With HSE06 with spin–orbit coupling, we obtain for GeSb2Se4 (R-3m) a S (undoped, 300 K) of -48 μV K⁻¹.

With HSE06 with spin–orbit coupling, we obtain for In2SiS3 (P-1) a Seebeck coefficient α (undoped, direction of maximum σ, T = 900 K) of -264 μV K⁻¹, a thermoelectric power of the undoped crystal along its second-best conducting axis at 900 K of 146 μV K⁻¹ and an intrinsic S at T = 900 K along the principal axis with the smallest σ of -334 μV K⁻¹.

With HSE06 with spin–orbit coupling, we obtain for Ag2BaGeTe3S (P1, #1) a Seebeck coefficient α (undoped, direction of maximum σ, T = 300 K) of 62 μV K⁻¹, a Seebeck coefficient α (undoped, direction of maximum σ, T = 600 K) of 35 μV K⁻¹, a Seebeck coefficient α (undoped, direction of maximum σ, T = 900 K) of 18 μV K⁻¹, a thermoelectric power of the undoped crystal along its second-best conducting axis at room temperature of -120 μV K⁻¹, a thermoelectric power of the undoped crystal along its second-best conducting axis at 600 K of -62 μV K⁻¹ and a thermoelectric power of the undoped crystal along its second-best conducting axis at 900 K of -50 μV K⁻¹.

Calculations on Sn2Sb2Te5 (P-3m1, #164) with r²SCAN with spin–orbit coupling (remark: The undoped crystal's own electrons and holes change the coefficient by 10 μV/K or more up to 10¹⁹ per cm³ at 300 K, up to 10²⁰ at 600 K and up to 10²⁰ at 900 K, and the second set's often at heavier doping and lower temperature too. Those values hang on the overlap, and on giving electrons and holes the same relaxation time. r2SCAN can close a real gap) yield a S (undoped, 300 K) of 76 μV K⁻¹, a S (undoped, 600 K) of 77 μV K⁻¹ and a S (undoped, 900 K) of 55 μV K⁻¹.

Calculations on CaAuScSe3 (P21/m) with r²SCAN with spin–orbit coupling (remark: The undoped crystal's own electrons and holes change the coefficient by 10 μV/K or more up to 10¹⁹ per cm³ at 300 K, up to 10²⁰ at 600 K and up to 10²⁰ at 900 K, and the second set's often at heavier doping and lower temperature too. Those values hang on the gap, and on giving electrons and holes the same relaxation time. r2SCAN usually makes a gap too narrow. HSE06 gives these bands a gap of 0.18 eV) yield a Seebeck coefficient α (undoped, direction of maximum σ, T = 300 K) of 72 μV K⁻¹, a Seebeck coefficient α (undoped, direction of maximum σ, T = 600 K) of 69 μV K⁻¹, a Seebeck coefficient α (undoped, direction of maximum σ, T = 900 K) of 61 μV K⁻¹, a thermoelectric power of the undoped crystal along its second-best conducting axis at room temperature of -22 μV K⁻¹, a thermoelectric power of the undoped crystal along its second-best conducting axis at 600 K of -56 μV K⁻¹ and a thermoelectric power of the undoped crystal along its second-best conducting axis at 900 K of -71 μV K⁻¹.

With HSE06 with spin–orbit coupling, we obtain for Ge3As2Te6 (R3m, #160) an undoped thermopower at 600 K with ∇T along a of 37 μV K⁻¹.

Calculations on IrSbTe (P213) with HSE06 with spin–orbit coupling yield a S (undoped, 600 K) of 534 μV K⁻¹ and a S (undoped, 900 K) of 330 μV K⁻¹.

With r²SCAN with spin–orbit coupling, we obtain for Hf2NiS4 (Cm, #8) (remark: The undoped crystal's own electrons and holes change the coefficient by 10 μV/K or more up to 10¹⁸ per cm³ at 300 K, up to 10¹⁹ at 600 K and up to 10²⁰ at 900 K, and the second set's often at heavier doping and lower temperature too. Those values, of which some even have their sign reversed, hang on the gap, and on giving electrons and holes the same relaxation time. r2SCAN usually makes a gap too narrow. HSE06 gives these bands a gap of 0.88 eV) an intrinsic S at room temperature along the principal axis with the smallest σ of -212 μV K⁻¹, an intrinsic S at T = 600 K along the principal axis with the smallest σ of -92 μV K⁻¹ and an intrinsic S at T = 900 K along the principal axis with the smallest σ of -32 μV K⁻¹.

With r²SCAN with spin–orbit coupling, we obtain for PbSe3 (P2_1/m, #11) (remark: The undoped crystal's own electrons and holes change the coefficient by 10 μV/K or more up to 10¹⁸ per cm³ at 300 K, up to 10¹⁹ at 600 K and up to 10²⁰ at 900 K, and the second set's often at heavier doping and lower temperature too. Those values hang on the gap, and on giving electrons and holes the same relaxation time. r2SCAN usually makes a gap too narrow. HSE06 gives these bands a gap of 0.39 eV) an intrinsic S at room temperature along the principal axis with the smallest σ of -88 μV K⁻¹, an intrinsic S at T = 600 K along the principal axis with the smallest σ of -84 μV K⁻¹ and an intrinsic S at T = 900 K along the principal axis with the smallest σ of -89 μV K⁻¹.

Calculations on Bi2CdSr (I4/mmm, #139) with HSE06 with spin–orbit coupling yield an undoped thermopower at room temperature with ∇T along a of -118 μV K⁻¹, an undoped thermopower at 600 K with ∇T along a of -99 μV K⁻¹, an undoped thermopower at 900 K with ∇T along a of -85 μV K⁻¹, a Seebeck tensor component Scc at room temperature without doping of 102 μV K⁻¹, a Seebeck tensor component Scc at 600 K without doping of 92 μV K⁻¹ and a Seebeck tensor component Scc at 900 K without doping of 74 μV K⁻¹.

With HSE06 with spin–orbit coupling, we obtain for CdCu2GeSe2S2 (C2, #5) a Seebeck coefficient α (undoped, direction of maximum σ, T = 600 K) of -533 μV K⁻¹, a Seebeck coefficient α (undoped, direction of maximum σ, T = 900 K) of -380 μV K⁻¹, a thermoelectric power of the undoped crystal along its second-best conducting axis at 600 K of -604 μV K⁻¹, a thermoelectric power of the undoped crystal along its second-best conducting axis at 900 K of -382 μV K⁻¹, an intrinsic S at T = 600 K along the principal axis with the smallest σ of -741 μV K⁻¹ and an intrinsic S at T = 900 K along the principal axis with the smallest σ of -442 μV K⁻¹.

With HSE06 with spin–orbit coupling, we obtain for Hf4Ca4O11 (Pm, #6) a Seebeck coefficient α (undoped, direction of maximum σ, T = 900 K) of -353 μV K⁻¹, a thermoelectric power of the undoped crystal along its second-best conducting axis at 900 K of 585 μV K⁻¹ and an intrinsic S at T = 900 K along the principal axis with the smallest σ of 269 μV K⁻¹.

With r²SCAN with spin–orbit coupling, we obtain for Bi2OSe2 (P4/nmm, #129) (remark: The undoped crystal's own electrons and holes change the coefficient by 10 μV/K or more up to 10¹⁹ per cm³ at 600 K and up to 10²⁰ at 900 K, and the second set's often at heavier doping and lower temperature too. Those values, of which some even have their sign reversed, hang on the gap, and on giving electrons and holes the same relaxation time. r2SCAN usually makes a gap too narrow. HSE06 gives these bands a gap of 0.48 eV) an undoped thermopower at room temperature with ∇T along a of -192 μV K⁻¹, an undoped thermopower at 600 K with ∇T along a of -118 μV K⁻¹, an undoped thermopower at 900 K with ∇T along a of -89 μV K⁻¹, a Seebeck tensor component Scc at room temperature without doping of 583 μV K⁻¹, a Seebeck tensor component Scc at 600 K without doping of 249 μV K⁻¹ and a Seebeck tensor component Scc at 900 K without doping of 118 μV K⁻¹.

Calculations on AuK2P (Cmcm, #63) with r²SCAN with spin–orbit coupling (remark: The undoped crystal's own electrons and holes change the coefficient by 10 μV/K or more up to 10¹⁹ per cm³ at 900 K, and the second set's often at heavier doping and lower temperature too. Those values hang on the gap, and on giving electrons and holes the same relaxation time. r2SCAN usually makes a gap too narrow. HSE06 gives these bands a gap of 1.41 eV) yield an undoped thermopower at 600 K with ∇T along a of -811 μV K⁻¹, an undoped thermopower at 900 K with ∇T along a of -568 μV K⁻¹, a Seebeck tensor component Sbb at 600 K without doping of -358 μV K⁻¹, a Seebeck tensor component Sbb at 900 K without doping of -280 μV K⁻¹, a Seebeck tensor component Scc at 600 K without doping of -804 μV K⁻¹ and a Seebeck tensor component Scc at 900 K without doping of -556 μV K⁻¹.

With r²SCAN with spin–orbit coupling, we obtain for IrNbS4 (Pmn2_1, #31) (remark: The undoped crystal's own electrons and holes change the coefficient by 10 μV/K or more up to 10¹⁸ per cm³ at 300 K, up to 10²⁰ at 600 K and up to 10²⁰ at 900 K, and the second set's often at heavier doping and lower temperature too. Those values, of which some even have their sign reversed, hang on the gap, and on giving electrons and holes the same relaxation time. r2SCAN usually makes a gap too narrow. HSE06 gives these bands a gap of 0.85 eV) a S (undoped, 300 K) of -178 μV K⁻¹, a S (undoped, 600 K) of -149 μV K⁻¹ and a S (undoped, 900 K) of -153 μV K⁻¹.

With HSE06 with spin–orbit coupling, we obtain for ScSbSe3 (R3m) a Seebeck tensor component Scc at 600 K without doping of 614 μV K⁻¹ and a Seebeck tensor component Scc at 900 K without doping of 479 μV K⁻¹.

With r²SCAN with spin–orbit coupling, we obtain for Cu2YLaO2Se2 (P4mm, #99) an undoped thermopower at 900 K with ∇T along a of -479 μV K⁻¹ and a Seebeck tensor component Scc at 900 K without doping of -829 μV K⁻¹.

Calculations on Rb2Au3Tl (Pmma) with HSE06 with spin–orbit coupling yield a Seebeck tensor component Scc at room temperature without doping of -8 μV K⁻¹, a Seebeck tensor component Scc at 600 K without doping of -20 μV K⁻¹ and a Seebeck tensor component Scc at 900 K without doping of -35 μV K⁻¹.

With r²SCAN with spin–orbit coupling, we obtain for GaAlTe3 (Cc) (remark: The undoped crystal's own electrons and holes change the coefficient by 10 μV/K or more up to 10¹⁸ per cm³ at 900 K, and the second set's often at heavier doping and lower temperature too. Those values hang on the gap, and on giving electrons and holes the same relaxation time. r2SCAN usually makes a gap too narrow. HSE06 gives these bands a gap of 1.23 eV) a S (undoped, 600 K) of -291 μV K⁻¹ and a S (undoped, 900 K) of -245 μV K⁻¹.

With HSE06 with spin–orbit coupling, we obtain for Zn2SrAs2 (P-3m1, #164) an undoped thermopower at 600 K with ∇T along a of -479 μV K⁻¹, an undoped thermopower at 900 K with ∇T along a of -365 μV K⁻¹, a Seebeck tensor component Scc at 600 K without doping of 905 μV K⁻¹ and a Seebeck tensor component Scc at 900 K without doping of 587 μV K⁻¹.

With r²SCAN with spin–orbit coupling, we obtain for germanium monosulfide (P4/nmm, #129) (remark: The undoped crystal's own electrons and holes change the coefficient by 10 μV/K or more up to 10¹⁸ per cm³ at 900 K, and the second set's often at heavier doping and lower temperature too. Those values hang on the gap, and on giving electrons and holes the same relaxation time. r2SCAN usually makes a gap too narrow. HSE06 gives these bands a gap of 1.13 eV) a S (undoped, 600 K) of 208 μV K⁻¹ and a S (undoped, 900 K) of 135 μV K⁻¹.

Calculations on W3CrO12 (P1, #1) with r²SCAN with spin–orbit coupling yield a Seebeck coefficient α (undoped, direction of maximum σ, T = 900 K) of 765 μV K⁻¹, a thermoelectric power of the undoped crystal along its second-best conducting axis at 900 K of 296 μV K⁻¹ and an intrinsic S at T = 900 K along the principal axis with the smallest σ of 361 μV K⁻¹.

With HSE06 with spin–orbit coupling, we obtain for SbTeSe (C2/m, #12) a S (undoped, 300 K) of -62 μV K⁻¹, a S (undoped, 600 K) of -35 μV K⁻¹ and a S (undoped, 900 K) of -48 μV K⁻¹.

Calculations on NiP2Se6 (C2, #5) with r²SCAN with spin–orbit coupling (remark: The undoped crystal's own electrons and holes change the coefficient by 10 μV/K or more up to 10¹⁸ per cm³ at 300 K, up to 10²⁰ at 600 K and up to 10²¹ at 900 K, and the second set's often at heavier doping and lower temperature too. Those values, of which some even have their sign reversed, hang on the gap, and on giving electrons and holes the same relaxation time. r2SCAN usually makes a gap too narrow. HSE06 gives these bands a gap of 0.56 eV) yield a Seebeck coefficient α (undoped, direction of maximum σ, T = 300 K) of 234 μV K⁻¹, a Seebeck coefficient α (undoped, direction of maximum σ, T = 600 K) of 75 μV K⁻¹, a Seebeck coefficient α (undoped, direction of maximum σ, T = 900 K) of 21 μV K⁻¹, a thermoelectric power of the undoped crystal along its second-best conducting axis at room temperature of 134 μV K⁻¹, a thermoelectric power of the undoped crystal along its second-best conducting axis at 600 K of 54 μV K⁻¹ and a thermoelectric power of the undoped crystal along its second-best conducting axis at 900 K of 14 μV K⁻¹.